[HSE06 hybrid DFT] rutile GeO2 (space group P42/mnm), Mn on Ge's site: zero-phonon energy for hole capture at a centre of charge -1 = 2.53 eV, Franck-Condon shift d_FC for capture of a hole by a center of charge -1 = 1.02 eV, average vibrational quantum for hole capture by a center of charge -1 = 87 meV, lower bound on the HR factor for hole capture at charge -1 = 11.8, classical nonradiative hole-trapping barrier (defect charge -1 before capture) = 0.56 eV, free-to-bound emission peak (radiative hole capture, initial q = -1) = 1.51 eV
[r2SCAN+rVV10 with HSE06 band edges] C16H12N2O8 (space group P-1, no. 2), N vacancy, lattice site 2i, frac. coords [0.23, 0.19, 0.63]: zero-phonon energy for hole capture at a centre of charge -1 = 2.90 eV, Franck-Condon shift d_FC for capture of a hole by a center of charge -1 = 0.34 eV, average vibrational quantum for hole capture by a center of charge -1 = 106 meV, free-to-bound emission peak (radiative hole capture, initial q = -1) = 2.56 eV, emission bandwidth at 300 K for hole capture by a center of charge -1 = 0.45 eV